Calculated properties

At the r²SCAN level, RhCuF6 (R-3, no. 148) shows an elastic constant (C15) of 3.0 GPa.

At the r²SCAN level, GaZr3O (Cmcm, no. 63) shows an elastic constant (C44) of 66.2 GPa, an elastic constant (C55) of 105 GPa and an elastic constant (C66) of 127 GPa.

According to r²SCAN, AgCuS4 (P2/c) has an elastic constant (C46) of -5.1 GPa.

At the r²SCAN+rVV10 level, C24H30Dy2O18P6 (P-1, no. 2) shows an elastic constant (C45) of 4.8 GPa, an elastic constant (C46) of -1.0 GPa and an elastic constant (C56) of 1.5 GPa.

According to r²SCAN+rVV10, Ba6PS4 (Cmcm, no. 63) has an elastic constant (C11) of 71.4 GPa, an elastic constant (C12) of 28.5 GPa, an elastic constant (C13) of 20.2 GPa, an elastic constant (C22) of 58.1 GPa, an elastic constant (C23) of 25.3 GPa and an elastic constant (C33) of 57.3 GPa.

According to r²SCAN, HgAg2SiSe2S2 (C2, no. 5) has an elastic constant (C46) of 0.8 GPa.

According to r²SCAN+U, V2CaBa2Si4O14 (P1, no. 1) has an elastic constant (C44) of 37.5 GPa, an elastic constant (C55) of 21.8 GPa, an elastic constant (C66) of 41.8 GPa, an elastic constant (C14) of 3.5 GPa, an elastic constant (C15) of 7.1 GPa and an elastic constant (C16) of 12.8 GPa.

At the r²SCAN+U level, BaCoPO4F (P212121, no. 19) shows an elastic constant (C11) of 97.2 GPa, an elastic constant (C12) of 60.0 GPa, an elastic constant (C13) of 55.5 GPa, an elastic constant (C22) of 139 GPa, an elastic constant (C23) of 56.8 GPa and an elastic constant (C33) of 120 GPa.

At the r²SCAN+rVV10 level, AsTeS3 (P21/c) shows an elastic constant (C11) of 79.4 GPa, an elastic constant (C12) of 12.0 GPa, an elastic constant (C13) of 8.2 GPa, an elastic constant (C22) of 24.8 GPa, an elastic constant (C23) of 4.1 GPa and an elastic constant (C33) of 34.3 GPa.

According to r²SCAN+rVV10, InYTe3 (Ama2, no. 40) (remark: elastically unstable) has an elastic constant (C44) of -6.0 GPa, an elastic constant (C55) of 16.1 GPa and an elastic constant (C66) of 11.7 GPa.

According to r²SCAN+rVV10, Bi2Zr (Pnnm, no. 58) has an elastic constant (C44) of 52.0 GPa, an elastic constant (C55) of 51.7 GPa and an elastic constant (C66) of 46.1 GPa.

According to r²SCAN+rVV10 and r²SCAN, Sr2GeSe4 (Ama2, no. 40) has an elastic constant (C11) of 54.8 GPa, an elastic constant (C12) of 18.1 GPa, an elastic constant (C13) of 30.9 GPa, an elastic constant (C22) of 49.5 GPa, an elastic constant (C23) of 19.0 GPa and an elastic constant (C33) of 72.7 GPa.

At the r²SCAN level, Y-211 (CuY2BaO5) shows an elastic constant (C11) of 241 GPa, an elastic constant (C12) of 77.6 GPa, an elastic constant (C13) of 93.5 GPa, an elastic constant (C22) of 295 GPa, an elastic constant (C23) of 68.3 GPa and an elastic constant (C33) of 189 GPa.

At the r²SCAN level, Ca3BaSi10O6N12 (P1, no. 1) shows an elastic constant (C24) of 12.4 GPa, an elastic constant (C25) of -4.3 GPa, an elastic constant (C26) of 8.7 GPa, an elastic constant (C34) of 3.3 GPa, an elastic constant (C35) of -7.1 GPa and an elastic constant (C36) of 5.4 GPa.

At the r²SCAN level, Rb2Rh(NO3)5·H2O (P-1, no. 2) shows an elastic constant (C24) of -2.3 GPa, an elastic constant (C25) of -0.8 GPa, an elastic constant (C26) of 0.6 GPa, an elastic constant (C34) of -4.6 GPa, an elastic constant (C35) of -2.9 GPa and an elastic constant (C36) of -0.5 GPa.

According to r²SCAN+rVV10, GaInZnTeSe3 (P1, no. 1) has an elastic constant (C45) of -1.0 GPa, an elastic constant (C46) of 0.6 GPa and an elastic constant (C56) of 0.5 GPa.